DyNi4As2 [P42/mnm, No. 136]; r²SCAN; real dielectric function ε_1(633 nm): -2.3; imaginary part of the dielectric function at 633 nm: 15
ScTi5C6 [C2/m, No. 12]; r²SCAN; real dielectric function ε_1(633 nm): -0.13; imaginary part of the dielectric function at 633 nm: 14
Ir7Sn4B3 [P63/m, No. 176]; r²SCAN; real dielectric function ε_1(633 nm): 5.5; imaginary part of the dielectric function at 633 nm: 14
MgNiRh2 [I-4m2, No. 119]; r²SCAN; real dielectric function ε_1(633 nm): -7.2; imaginary part of the dielectric function at 633 nm: 32
Sr2Au2Bi3 [C2/m, No. 12]; r2SCAN+rVV10; real dielectric function ε_1(633 nm): -4.6; imaginary part of the dielectric function at 633 nm: 18
Ag4Zn2Al5 [C2/m, No. 12]; r²SCAN; real dielectric function ε_1(633 nm): -10; imaginary part of the dielectric function at 633 nm: 38
ZnPtRh2O6 [Cmmm, No. 65]; r²SCAN; real dielectric function ε_1(633 nm): 6.9; imaginary part of the dielectric function at 633 nm: 2.2
Fe5Ni2 [I4/mmm, No. 139]; r²SCAN; real dielectric function ε_1(633 nm): -5.3; imaginary part of the dielectric function at 633 nm: 23